Computed values

compound  symmetry  functional  formation energy [eV/atom]  measured
SrCa2As2  P-3m1, trigonal  DFT-r2SCAN  -1.40  -
YB6 (yttrium hexaboride)  Pm-3m, cubic  DFT-PBE  -0.41  -
Ca3AsN  Pnma, orthorhombic  r2SCAN+rVV10  -1.23  -
half-Heusler MgAuSn  -  DFT-PBEsol  -0.48  -
LiBeP  P4/nmm, tetragonal  r2SCAN+rVV10  -0.63  -
CsLiBaPbO4  Cmc21, orthorhombic  DFT-r2SCAN  -1.76  -
K3BaSbTe  P-6m2  DFT-r2SCAN  -1.08  -
Li2CaC6P  R3m, rhombohedral  r2SCAN+rVV10  -0.34  -
CoBr2 (cobalt(II) bromide)  I-42d, tetragonal  DFT-r2SCAN  -0.64  CoBr2 (C6, P-3m1): formation enthalpy -220.9 kJ/mol, or -0.7632 eV/atom (298 K)
Dy3AgSiSe7  P63, hexagonal  r2SCAN+rVV10  -1.52  -
LiBiO2  P-3m1, trigonal  r2SCAN+rVV10  -1.36  -
RbSiON  Pca21  DFT-r2SCAN  -1.81  -